First-principles data

crystal	space group	system	method	remark	result	observed
TaIr3In2	P4/mmm	-	DFT-r2SCAN	-	average net Bader charge per Ta atom 1.53 e; average net Bader charge per Ir atom -1.05 e; average net Bader charge per In atom 0.81 e	-
C2 Sc2 Zr1	R-3m	-	DFT-r2SCAN	-	Fermi-level DOS projected onto Sc 3d orbitals (per eV per Sc atom) 0.58; Fermi-level DOS projected onto Zr 4d orbitals (per eV per Zr atom) 0.35; Fermi-level DOS projected onto C 2p orbitals (per eV per C atom) 0.077	-
As2 Mn1 Pd7	I4/mmm	-	DFT-r2SCAN	-	Fermi-level DOS projected onto Mn 3d orbitals (per eV per Mn atom) 0.14; Fermi-level DOS projected onto Pd 4d orbitals (per eV per Pd atom) 0.25; Fermi-level DOS projected onto As 4s orbitals (per eV per As atom) 0.054; Fermi-level DOS projected onto As 4p orbitals (per eV per As atom) 0.46	-
L10 NiFe	P4/mmm	Ga substituting for Fe, 1 in 16	PBEsol+DMFT	-	largest long-lived d-shell local moment in the paramagnetic state 2.112 μB; largest instantaneous d-shell magnetic moment 2.508 μB	-
Co1 Cu1 Sc2	Fm-3m	-	r2SCAN with spin–orbit coupling	-	m_orb(Co) for M ∥ c 0.049 μB; orbital contribution to the Co magnetic moment with spins oriented along the a axis 0.047 μB	-
Ca1 In1 Mg1	P4/nmm	P = 3 GPa	DFT-PBEsol	-	mean atomic volume 25.3 Å³/atom	-
Ag6 Au1 Pt1	P4/mmm	-	DFT-r2SCAN	-	Fermi-level DOS projected onto Pt 5d orbitals (per eV per Pt atom) 0.21; Fermi-level DOS projected onto Ag 4d orbitals (per eV per Ag atom) 0.037; Fermi-level DOS projected onto Au 5d orbitals (per eV per Au atom) 0.043	-
Sr2PtZnN	P21/m	-	DFT-r2SCAN	-	elastic modulus c11 93.8 GPa; elastic modulus c12 57.1 GPa; elastic modulus c13 34.3 GPa; elastic modulus c22 91.4 GPa; elastic modulus c23 43.1 GPa; elastic modulus c33 77.1 GPa	-
Au1 Ge1 Sc1	P-62m	-	DFT-r2SCAN	-	density of states at the Fermi level 0.17 per eV per atom	-
HgBe3Te4	I-42m	-	DFT-r2SCAN	-	calculated lowest direct bandgap 1.87 eV	-
CuScAs2O7	C2	-	DFT-r2SCAN	signs depend on the cell's orientation	electrooptic constant r12 0.85 pm/V; electrooptic constant r32 -0.36 pm/V	-
Ge3 O24 P6 Sn1 Sr2	Cm	-	DFT-PBEsol	-	net magnetic moment μ 0.00 μB/atom	-
Ge1 Hf1 Mo1	Pnma	-	SevenNet-l3i5 (machine-learned potential)	-	lowest q = 0 optical phonon frequency ν_opt (minus sign if imaginary) 68.43 cm⁻¹	-
Lu2 O4 Sr1	Cmcm	-	DFT-r2SCAN	-	Frohlich constant for electrons 2.41; electron polaron stabilization energy 158 meV; electron polaron effective mass 1.1 mₑ; Fröhlich α (holes) 4.90; hole-polaron binding energy E_b 342 meV; average LO phonon energy 64 meV	-
TmAgSn	P63mc	holes	DFT-HSE06	-	300 K Seebeck coefficient when doped to 1e+18 carriers per cubic centimeter -11 uV/K; 300 K Seebeck coefficient when doped to 1e+19 carriers per cubic centimeter -11 uV/K; 300 K Seebeck coefficient when doped to 1e+20 carriers per cubic centimeter -11 uV/K; 300 K Seebeck coefficient when doped to 1e+21 carriers per cubic centimeter 5 uV/K	-
Cu1 La2 Rh2	C2/c	-	DFT-r2SCAN	-	unscreened Drude ħω_p 2.86 eV; minimum principal-axis bare plasma energy ħω_p,min 2.69 eV; lowest bulk plasmon energy 10.80 eV; solar absorptance α_s (opaque) 45 %; daylight transmittance of a 10 nm film 21 %; width of the photon-energy range with hyperbolic dispersion 0.00 eV	-
Mg1 O6 Sb1 Sr2	R-3	-	DFT-r2SCAN	-	unscreened Drude ħω_p 1.70 eV; minimum principal-axis bare plasma energy ħω_p,min 1.62 eV; lowest bulk plasmon energy 1.62 eV; width Δ(ħω) of the transparency band above the plasmon 4.79 eV; solar absorptance α_s (opaque) 82 %; daylight transmittance of a 10 nm film 98 %	-
Hf3 N1 Zn1	Cmcm	-	DFT-r2SCAN	metallic, and in good metals electrons carry most of the heat	Wiedemann–Franz estimate of the electron thermal conductivity in PBEsol at room temperature 15 W m⁻¹ K⁻¹; bulk/shear modulus ratio 1.56; longitudinal sound velocity 4.90 km s⁻¹; shear wave velocity 2.88 km s⁻¹; average speed of sound 3.19 km s⁻¹; Debye characteristic temperature 374 K; glass limit of κ_lat 0.92 W m⁻¹ K⁻¹	-
In2 Mg1 Sc3	C2/m	(310) surface plane, outermost layer In2 Mg1 Sc3, subsurface In2 Mg1 Sc3	DFT-r2SCAN	-	Δz of surface Mg (positive away from the slab center) 0.09 Å	-
CsRb2KV2O7	C2/m	-	DFT-HSE06	-	calculated lowest direct bandgap 5.13 eV; calculated band gap with SOC 5.06 eV	-
Al1 Co4 Ga3	P4/mmm	-	DFT-r2SCAN	-	aluminum 3p occupation number per atom 2.3; E_F-referenced center of mass of the occupied Al 3p partial DOS -4.39 eV	-
β-TaON	-	conduction-band electrons	r2SCAN with spin–orbit coupling	-	300 K Seebeck coefficient when doped to 1e+18 carriers per cubic centimeter -485 uV/K; 300 K Seebeck coefficient when doped to 1e+19 carriers per cubic centimeter -290 uV/K; 300 K Seebeck coefficient when doped to 1e+20 carriers per cubic centimeter -121 uV/K; 300 K Seebeck coefficient when doped to 1e+21 carriers per cubic centimeter -56 uV/K	-
amorphous In2O3–ZnO–MgO (26.6 mol% In2O3, 50.6 mol% ZnO, 22.8 mol% MgO)	-	-	DFT-r2SCAN	a learned potential made the glass	ε_s 12.337	-
O2 Zr1	-	vacancy-assisted diffusion of substitutional Cl on O sites, monoclinic, 3+ charge state	RPA+ on r2SCAN's orbitals	this method missed its lab check	ΔE_m for migration in the (1 0 0) plane 1.86 eV	-
Ba2 H1 N1	R-3m	V_Ba center	DFT-HSE06	further charges may be stable	(4+/0) level relative to the valence band maximum 0.71 eV; (4+/0) level's depth below the conduction band minimum 1.27 eV; (0/2−) level relative to the valence band maximum 1.66 eV; (0/2−) level's depth below the conduction band minimum 0.32 eV	-
As4 Hf2 Ni1 Pd3 Zr1	Pm	-	DFT-r2SCAN	-	shortest Ni–As bond length 2.43 Å; shortest Pd–As bond length 2.49 Å; shortest Hf–As bond length 2.59 Å; shortest Zr–As bond length 2.72 Å	-
Br4 Cs3 Fr1	Cmmm	-1.5% biaxial strain parallel to (010)	DFT-HSE06	-	calculated minimum vertical band gap 5.380 eV	-
Ac1 Li2 Na1 P2	P-3m1	-4.5% (0001) biaxial strain, out-of-plane dimension fixed	DFT-PBEsol	-	lowest q = 0 optical phonon frequency ν_opt (minus sign if imaginary) 113.7 cm⁻¹	-
Cr3 Mn1 O8	Cmc21	-	r2SCAN+U	-	calculated electronic band gap 0.48 eV	-
zinc-blende ZnSe	F-43m	(110) surface	r2SCAN+rVV10	-	γ_surf 0.56 J/m²	surface energy 0.6 J/m² ((110) face, fracture energy, fracture experiments)
amorphous Al2O3–Na2O (80 mol% Al2O3, 20 mol% Na2O)	-	-	DFT-r2SCAN	a learned potential made the glass	ε_s 8.316	-
Nb2CoIrNi8	Pmn21	2 + 2 superlattice	DFT-r2SCAN	-	D(E) averaged from about 0.4 eV below to about 0.4 eV above E_F 0.802 states/eV per atom; spin polarization ratio near the Fermi energy -23.97 %; highest spin magnetic moment among all atomic sites 1.827 μB	-